First-principles data

Na2LiPdF6 [P21/c] by r2SCAN → field gradient Vzz (Na) -0.68 ×10²¹ V/m², field gradient's asymmetry (Na) 0.10, quadrupole coupling size (Na) 1.71 MHz, highest NQR line (Na) 0.854 MHz, field gradient Vzz (Li) -0.178 ×10²¹ V/m², field gradient's asymmetry (Li) 0.37
LiRh(CO$_{3}$)$_{2}$ [No. 148] by r2SCAN → calculated band gap 2.37 eV
Au3Sn2Sb [C2/c] by r2SCAN → field gradient Vzz (Sn) -11.1 ×10²¹ V/m², field gradient's asymmetry (Sn) 0.54, field gradient Vzz (Sb) -17.6 ×10²¹ V/m², field gradient's asymmetry (Sb) 0.77, quadrupole coupling size (Sb) 232 MHz, highest NQR line (Sb) 63.7 MHz
CrPaSb$_{2}$O$_{8}$ [No. 65] by r²SCAN+U → formation energy -2.26 eV/atom
Sn$_{4}$P$_{3}$ [No. 166], (0001) surface, Sn termination above P by r2SCAN → work function 4.61 eV
PrTaO$_{4}$ [No. 14] by r²SCAN+rVV10 → formation energy -3.53 eV/atom
HfNb$_{4}$Mn$_{5}$ [No. 123] by r2SCAN → resistivity times mean free path along worst axis 17.9 ×10⁻¹⁶ Ω m²
Y3VPt12 [P4/mmm] by r2SCAN (remark: metallic, and in good metals electrons carry most of the heat) → bulk over shear modulus 2.43, longitudinal sound speed 4.29 km/s, transverse sound speed 2.21 km/s, mean sound speed 2.48 km/s, Debye temperature 289 K, minimum lattice thermal conductivity 0.75 W/(m K)